Within r2SCAN, F at an interstitial site in rutile tin(IV) oxide (P4_2/mnm) is found to have a ΔV on adding one F atom of 4.6 Å³ and a difference in total cell magnetic moment (with minus without one interstitial F atom) of 1 Bohr magnetons.